DFT results

r²SCAN predicts that TmCoC2 [Amm2] has a permittivity at 633 nm (ε1) of 6.3 and a permittivity at 633 nm (ε2) of 14. r²SCAN predicts that KCrHfS4 [Pm, no. 6] has a calculated band gap of 1.7 eV. GGA-PBEsol gives gallium orthoniobate [I-4, no. 82] a transverse speed of sound in a polycrystal of 2.573 km/s and an elastic Debye temperature of 295.0 K. r2SCAN+U predicts that Ba3Fe2SnO9 [P-3m1, no. 164] has a states at the Fermi level of 0.18 per eV per atom. In experiments on HfS2 (P-3m1), the band gap is 2.0 eV (indirect). HSE gives hafnium(IV) sulfide [Pca21, no. 29] a calculated band gap of 2.0 eV. r2SCAN+U gives vanadium(III) orthophosphate [Cc, no. 9] a mean Bader basin volume (V) of 8.0 Å³, a mean Bader basin volume (P) of 2.7 Å³ and a mean Bader basin volume (O) of 12.3 Å³. r²SCAN predicts that HgAu2F8 [P4/mcc, no. 124] has a rms displacement along one axis at 298 K (Hg) of 0.111 Å, a rms displacement along one axis at 298 K (Au) of 0.112 Å and a rms displacement along one axis at 298 K (F) of 0.153 Å. RPA+ on HSE06's orbitals gives interstitial Cu diffusion in corundum aluminum(III) oxide (charge state +1) (remark: this method missed its lab check) a migration barrier (within the (0 0 1) plane) of 1.99 eV. r2SCAN+U predicts that Sr2MnMoO6 [P21/c] has a quadrupole coupling size (Mn) of 3.60 MHz, a highest NQR line (Mn) of 1.06 MHz, a field gradient Vzz (Mo) of 0.70 ×10²¹ V/m², a field gradient's asymmetry (Mo) of 0.62, a quadrupole coupling size (Mo) of 0.372 MHz and a highest NQR line (Mo) of 0.105 MHz. r²SCAN gives strontium tellurite [P21/c, no. 14] (at 600 K) a frequency below which heat is carried in 100 nm grains (50%) of 42 cm-1 and a frequency below which heat is carried in 100 nm grains (90%) of 145 cm-1. r2SCAN+rVV10 shifted to the HSE06 gap gives C12H16Cl2O2 [P21/c, no. 14] an onset of direct absorption at 1 per μm of 4.48 eV, a calculated onset above band gap of 0.02 eV, an onset of direct absorption at 10 per μm of 4.54 eV, a direct absorption at 589 nm of 0.00 per μm and an efficiency of an ideal solar cell 0.5 μm thick by direct absorption of 0.0 %. r²SCAN predicts that HfZrMnFeSi2 [Pmc21] (remark: the magnetic order is undecided) has a magnetic moment of 0.8 μB per atom. SevenNet-0 (machine-learned potential) predicts that W6AlSi [Pm-3, no. 200] has a lowest optical phonon at the zone centre (negative if imaginary) of 84.45 cm⁻¹. r²SCAN predicts that Pd4Cu7Au [P-3m1, no. 164] has an absorption of a small sphere in water (400 to 700 nm) of 22 μm²/μm³ and an absorption of a small sphere in water (700 to 1350 nm) of 4.8 μm²/μm³. HSE predicts that the (101) face of La3Zn2 [I4/mmm, no. 139] (3.7 Å film) has a work function of 2.8 eV. r²SCAN predicts that CsNaZnCl4 [P21/m] has a r2SCAN gap without the coupling of 5.24 eV.